First-principles data

Q: What does HSE06 + SOC give for YMoB4 (space group Pbam)?
A: The thermoelectric power of the undoped crystal at 600 K with density-of-states scattering is 64 uV/K and the thermoelectric power of the undoped crystal at 900 K with density-of-states scattering is 82 uV/K.